Simulation summary

When TlCrWO6 (space group P312) is calculated with r2SCAN+U, the energy above the hull (EAH) is 31 meV per atom and the density is 8.29 g/cm^3. When holes in AgPN$_2$ (space group I-42d) is calculated with HSE06 + SOC, the highest power factor normalised by the relaxation time at 300 K is 22 ×10¹⁰ W/(m K² s), the highest power factor normalised by the relaxation time at 600 K is 50 ×10¹⁰ W/(m K² s) and the highest power factor normalised by the relaxation time at 900 K is 64 ×10¹⁰ W/(m K² s). We ran r2SCAN+rVV10 on SbAsSe$_3$ (space group P2$_1$/c) and found that its theoretical band gap is 1.28 eV. When Ta$_2$O$_5$ (tantalum oxide) (space group Pmmn) is calculated with r²SCAN, the optical permittivity ε$_{opt}$ is 4.71, the ε$_{ion}$ is 34.4, the real part of the refractive index is 2.17, the double refraction is 0.281, the below-gap reflectance is 0.136 and the optical polarizability is 12.8 Å³ per formula unit. In experiments on Ta2O5 (phase not stated), the electronic permittivity is 4.84 (refractive index squared) and the refractive index is 2.28 (at 400 nm). When Ce$_6$Pt$_{11}$In$_{14}$ intermetallic (space group C2/m) is calculated with r²SCAN, the net μ$_{spin}$ (SOC) is 5.72 μB per formula unit. We ran r2SCAN+rVV10 on a film of Fm-3m NbC(100) on Pnma BiCuS$_2$(001) and found that its closest atomic contact across the interface is 1.96 Å. When C$_9$H$_8$N$_2$O$_7$S (space group P-1) is calculated with r2SCAN+rVV10, the average electron effective mass is 3.00 mₑ. We ran HISS+SOC on Ga$_{\mathrm{Al}}$ (site 2 of 3) in InAl$_3$N$_2$P$_2$ (space group P3m1) (1/12 substitution) and found that its near-Fermi-level density of states (DOS, window half-width ≈ 0.4 eV) is 0.053 states/eV per atom. We ran HSE06 on TiVO$_3$ (titanium vanadium oxide) (space group R3c) and found that its formation energy per atom is -2.96 eV atom⁻¹. When Ta$_2$V$_2$W$_3$ intermetallic (space group R-3m) is calculated with HSE06, the theoretical band gap is 0.00 eV. When Rb3BiSb2O6 (space group P-3m1) is calculated with r2SCAN shifted to the HSE06 gap + SOC, the index of refraction at 589 nm for light polarized perpendicular to the c-axis is 2.38 and the refractive index n$_c$ at 589 nm is 2.16. When Sr$_2$BiGaS$_5$ (strontium bismuth gallium sulfide) (space group Cmc2$_1$) (at T = 300 K) is calculated with r2SCAN+rVV10, the cutoff frequency for 50% of the phonon heat transport is 38 1/cm and the cutoff frequency for 90% of the phonon heat transport is 122 1/cm.